{"compound": "As4B4InN", "space_group": "R3m, #160", "method": "PET-MAD-S 1.6 (machine-learned potential)", "unit cell volume (hexagonal axes) [Å³]": 424.1, "number of atoms in the cell": 30}
{"compound": "InGa2N3", "space_group": "I-4m2", "method": "r2SCAN meta-GGA", "unit cell volume (12 atoms) [Å³]": 152.8, "volume per atom [Å³]": 12.73}
{"compound": "LiNbSe3", "space_group": "R-3, #148", "method": "DFT (PBEsol)", "unit cell volume (hexagonal axes, Z = 6) [Å³]": 646.8}
{"compound": "filled skutterudite CeOs4P12", "method": "OFR2", "unit cell volume [Å³]": 527.0, "number of atoms in the cell": 34}
{"compound": "Fe2H3O9P3", "space_group": "P63/m, #176", "method": "MACE-MPA-0 (machine-learned potential)", "remark": "not the ground state", "unit cell volume [Å³]": 451.5, "number of formula units Z": 2, "volume per atom [Å³]": 13.28}
{"compound": "Cr4V3W5", "space_group": "Imm2, #44", "method": "r²SCAN+rVV10", "unit cell volume (24 atoms) [Å³]": 328.3}
{"compound": "CrO6Sb3", "space_group": "R3m, #160", "method": "r²SCAN+U", "unit cell volume (hexagonal axes) [Å³]": 561.0, "number of atoms in the cell": 30, "volume per atom [Å³]": 18.70}
{"compound": "Ca2GePt4Si3", "space_group": "P-4m2, #115", "method": "r2SCAN meta-GGA", "unit cell volume (10 atoms) [Å³]": 177.1}
{"compound": "InP", "space_group": "Immm, #71", "method": "DFT (PBEsol)", "unit cell volume (4 atoms) [Å³]": 83.13}
{"compound": "Ge2La4SSe", "space_group": "P2/m, #10", "method": "DFT (PBEsol)", "unit cell volume [Å³]": 223.4, "number of atoms in the cell": 8, "volume per atom [Å³]": 27.92}
{"compound": "AlCd3GaO8Sn", "space_group": "Cm, #8", "method": "DFT (PBE)", "unit cell volume (28 atoms) [Å³]": 365.7}
{"compound": "BH4Na", "space_group": "P42/nmc, #137", "method": "DFT (PBE)", "unit cell volume [Å³]": 112.0, "number of atoms in the cell": 12, "volume per atom [Å³]": 9.330}
{"compound": "AlCo2U2", "space_group": "P4/mbm, #127", "method": "r2SCAN meta-GGA", "unit cell volume [Å³]": 166.8, "number of formula units Z": 2}
{"compound": "AuPt8", "space_group": "Immm, #71", "method": "r²SCAN+rVV10", "unit cell volume [Å³]": 275.8, "number of atoms in the cell": 18}
{"compound": "Zr5Ta4C5N4", "space_group": "R-3m", "method": "r2SCAN meta-GGA", "unit cell volume (hexagonal axes, Z = 3) [Å³]": 634.0}
{"compound": "Gd", "space_group": "Fm-3m", "method": "r2SCAN meta-GGA", "unit cell volume (4 atoms) [Å³]": 139.3, "volume per atom [Å³]": 34.83}